According to GFN1-xTB (tight binding), Zr substituting for Ti in Ti2O3 in Immm (7.14% Zr) has a density of states within about 0.4 eV of the Fermi level of 1.355 states/eV per atom. According to r2SCAN+U, K$_2$NpF$_6$ in #71 has a formation energy of -3.64 eV/atom. According to hybrid DFT (HSE06), FeIn$_2$AlO$_6$ in #146 has a sizes of the largest moments within atomic spheres (Fe) of 4.02 μB and a sizes of the largest moments within atomic spheres (O) of 0.12 μB. According to DFT (r2SCAN), Sr$_2$AgHg in #38 has a calculated band gap with spin-orbit coupling of 0.00 eV.